DFT results

Cu2AuPS4 (I-42m) was studied in r²SCAN (remark: has imaginary modes; without LO-TO splitting), where its highest optical phonon frequency at Γ equals 464 cm⁻¹.